Simulation summary

Cu2CdGeSe2S2 [Fmm2], interstitial H; r2SCAN with HSE06 band edges; transition level ε(-/+) measured from the VBM 1.03 eV; transition level ε(-/+) measured down from the CBM 0.18 eV